Calculated properties

ScAu5 in Cmmm was studied in r²SCAN, where its energy above the ground-state hull equals 71 meV atom⁻¹, its cohesive energy E_c equals 3.94 eV/atom, its density of states at the Fermi level equals 0.35 per eV per atom, its unrenormalized Sommerfeld coefficient γ_0 equals 4.98 mJ/(mol K²), its D_calc equals 15.94 g cm⁻³ and its SOC-corrected formation energy equals -0.425 eV/atom. Within r2SCAN+rVV10, monoclinic Na3Ce2MnSe6 in No. 12 is found to have an energy above the ground-state hull of 16 meV atom⁻¹, a cohesive energy E_c of 4.27 eV/atom, a density of states at the Fermi level of 0.93 per eV per atom, an unrenormalized Sommerfeld coefficient γ_0 of 26.3 mJ/(mol K²) and a D_calc of 4.82 g cm⁻³. orthorhombic CuGa4 in No. 65 was studied in r²SCAN, where its energy above the ground-state hull equals 65 meV atom⁻¹, its cohesive energy E_c equals 3.05 eV/atom, its density of states at the Fermi level equals 0.33 per eV per atom, its unrenormalized Sommerfeld coefficient γ_0 equals 3.85 mJ/(mol K²) and its D_calc equals 6.67 g cm⁻³. tetragonal VMnIr2 in No. 123 was studied in r²SCAN, where its energy above the ground-state hull equals 40 meV atom⁻¹, its cohesive energy E_c equals 6.04 eV/atom, its density of states at the Fermi level equals 0.79 per eV per atom, its unrenormalized Sommerfeld coefficient γ_0 equals 7.48 mJ/(mol K²), its D_calc equals 14.99 g cm⁻³ and its SOC-corrected formation energy equals -0.499 eV/atom.